Computed values

Within r2SCAN shifted to the HSE06 gap, Ba3MgSi2 (Ibam) is found to have a calculated energy difference ΔE (absorption onset minus band gap) of 0.20 eV, an E_onset (direct absorption, α = 10/μm) of 1.17 eV, an α_direct at λ = 589 nm of 65 per μm and a maximum theoretical PV efficiency for a 0.5-micrometer-thick absorber (direct absorption only) of 11.3 %.
Within r2SCAN shifted to the HSE06 gap, LaHPo (P-6m2) is found to have a calculated energy difference ΔE (absorption onset minus band gap) of 0.30 eV, an E_onset (direct absorption, α = 10/μm) of 2.86 eV, an α_direct at λ = 589 nm of 0.00 per μm and a maximum theoretical PV efficiency for a 0.5-micrometer-thick absorber (direct absorption only) of 10.0 %.
hexagonal Na3Ca3AlSb4 (P63mc, no. 186) was studied in r2SCAN+rVV10 shifted to the HSE06 gap, where its calculated energy difference ΔE (absorption onset minus band gap) equals 0.84 eV, its E_onset (direct absorption, α = 10/μm) equals 2.51 eV, its α_direct at λ = 589 nm equals 2.6 per μm and its maximum theoretical PV efficiency for a 0.5-micrometer-thick absorber (direct absorption only) equals 17.8 %.
triclinic Ti3O5F (P-1, no. 2) was studied in r2SCAN+U shifted to the HSE06 gap, where its calculated energy difference ΔE (absorption onset minus band gap) equals 0.20 eV, its E_onset (direct absorption, α = 10/μm) equals 2.07 eV, its α_direct at λ = 589 nm equals 13 per μm and its maximum theoretical PV efficiency for a 0.5-micrometer-thick absorber (direct absorption only) equals 24.5 %.
Within r2SCAN shifted to the HSE06 gap, monoclinic Ac2AsH3 (C2/m, no. 12) is found to have a calculated energy difference ΔE (absorption onset minus band gap) of 0.15 eV, an E_onset (direct absorption, α = 10/μm) of 2.22 eV, an α_direct at λ = 589 nm of 3.3 per μm and a maximum theoretical PV efficiency for a 0.5-micrometer-thick absorber (direct absorption only) of 21.7 %.
Within r2SCAN shifted to the HSE06 gap+SOC, tetragonal MgCd2ZnTe4 (I-4, no. 82) is found to have a calculated energy difference ΔE (absorption onset minus band gap) of 0.00 eV, an E_onset (direct absorption, α = 10/μm) of 2.90 eV, an α_direct at λ = 589 nm of 0.74 per μm and a maximum theoretical PV efficiency for a 0.5-micrometer-thick absorber (direct absorption only) of 20.2 %.
monoclinic Tl3Tb2HoSe6 (C2/m, no. 12) was studied in r2SCAN+rVV10 shifted to the HSE06 gap (remark: 4f levels left out), where its calculated energy difference ΔE (absorption onset minus band gap) equals 1.13 eV, its E_onset (direct absorption, α = 10/μm) equals 3.42 eV, its α_direct at λ = 589 nm equals 0.00 per μm and its maximum theoretical PV efficiency for a 0.5-micrometer-thick absorber (direct absorption only) equals 3.8 %.
Within r2SCAN shifted to the HSE06 gap+SOC, AuScTe2 (P-421m) is found to have a calculated energy difference ΔE (absorption onset minus band gap) of 0.18 eV, an E_onset (direct absorption, α = 10/μm) of 1.73 eV, an α_direct at λ = 589 nm of 47 per μm and a maximum theoretical PV efficiency for a 0.5-micrometer-thick absorber (direct absorption only) of 13.9 %.